- Ni4Au2Cu2Ag (Cm, no. 8): DFT-r2SCAN unit cell volume (18 atoms) 234.2 Å³
- Zr2Ni2GeSi3 (Pm, no. 6): DFT-PBEsol unit-cell volume 120.1 Å³, number of formula units Z 1
- MnCo3Ni2 (Amm2): DFT-r2SCAN (remark: doubtful) unit cell volume 134.4 Å³, number of formula units Z 2
- NaScBr3F (Cmmm, no. 65): r2SCAN+rVV10 cell volume 643.9 Å³, number of formula units Z 4
- FeCoNi6 (R-3m): SevenNet-l3i5 (machine-learned potential) cell volume (hexagonal axes, Z = 3) 260.8 Å³
- S2O7I3Cl3 (P1): r2SCAN+D4 unit cell volume 353.7 Å³, number of atoms in the cell 15
- BiSb3S4Te2 (Cm, no. 8): r2SCAN+D3(BJ) unit cell volume 550.4 Å³, number of atoms in the cell 20, volume per atom 27.52 Å³
- NbPO5 (C2/c): WC volume of the conventional unit cell 357.1 Å³, number of atoms in the cell 28
- Na3LiS4 (P-6m2, no. 187): PET-MAD-S 1.6 (machine-learned potential) unit-cell volume (8 atoms) 166.3 Å³
- Cs2MgCl4 (Pnma, no. 62): r2SCAN+rVV10 unit cell volume (28 atoms) 931.3 Å³, volume per atom 33.26 Å³
- MgPtSi (Pnma, no. 62): DFT-r2SCAN cell volume (Z = 4) 191.5 Å³, volume per atom 15.96 Å³
- MoPd3Cu2H (P4/mmm, no. 123): DFT-r2SCAN unit-cell volume 85.05 Å³, number of formula units Z 1